Simulation summary

## Pd3NiSe4 (P4_2/m)
r²SCAN results
average QTAIM charge of Ni: 0.43 e
average QTAIM charge of Pd: 0.20 e
average QTAIM charge of Se: -0.26 e

## SnCrSe3 (R-3)
r2SCAN+rVV10 results
average QTAIM charge of Cr: 1.24 e
average QTAIM charge of Sn: 0.93 e
average QTAIM charge of Se: -0.72 e

## Sc4CSe (C2/c)
r²SCAN results
average QTAIM charge of Sc: 1.08 e
average QTAIM charge of C: -2.66 e
average QTAIM charge of Se: -1.68 e

## Ac2CN3Cl (Cmmm)
r²SCAN results
average QTAIM charge of Ac: 2.13 e
average QTAIM charge of C: 1.74 e
average QTAIM charge of N: -1.72 e
average QTAIM charge of Cl: -0.83 e

## AlNi2Nd2 (Immm)
r²SCAN results
average QTAIM charge of Nd: 1.21 e
average QTAIM charge of Ni: -1.35 e
average QTAIM charge of Al: 0.28 e

## CaPt2Al (Pmmn)
r²SCAN results
average QTAIM charge of Ca: 1.46 e
average QTAIM charge of Pt: -1.72 e
average QTAIM charge of Al: 1.98 e

## Ir7Zn (Fm-3m)
r²SCAN results
average QTAIM charge of Ir: -0.11 e
average QTAIM charge of Zn: 0.80 e

## MgYLa2Te5 (Cmc2_1)
r2SCAN+rVV10 results
average QTAIM charge of La: 1.68 e
average QTAIM charge of Y: 1.77 e
average QTAIM charge of Mg: 1.59 e
average QTAIM charge of Te: -1.34 e

## SnRuMg (I4mm)
r²SCAN results
average QTAIM charge of Mg: 1.59 e
average QTAIM charge of Ru: -1.37 e
average QTAIM charge of Sn: -0.22 e

## Cs2H2Cl3F (Fmm2)
r2SCAN+rVV10 results
average QTAIM charge of Cs: 0.88 e
average QTAIM charge of H: 0.56 e
average QTAIM charge of Cl: -0.69 e
average QTAIM charge of F: -0.80 e

## Al3Ga4Sr (P4/mmm)
r²SCAN results
average QTAIM charge of Sr: 1.39 e
average QTAIM charge of Ga: -0.89 e
average QTAIM charge of Al: 0.72 e

## AlZn6 (P4/nbm)
r²SCAN results
average QTAIM charge of Zn: -0.10 e
average QTAIM charge of Al: 0.60 e

## β-Ta (P4_2/mnm)
r²SCAN results
average QTAIM charge of Ta: 0.00 e

## SnZn2Au (Cm)
r²SCAN results
average QTAIM charge of Au: -0.84 e
average QTAIM charge of Zn: 0.28 e
average QTAIM charge of Sn: 0.28 e

## Sr7CaCoFe7O24 (R3m)
r2SCAN+U results
average QTAIM charge of Sr: 1.63 e
average QTAIM charge of Ca: 1.65 e
average QTAIM charge of Co: 1.63 e
average QTAIM charge of Fe: 1.97 e
average QTAIM charge of O: -1.19 e

## RhRu3 (P6_3/mmc)
r²SCAN results
average QTAIM charge of Ru: 0.07 e
average QTAIM charge of Rh: -0.22 e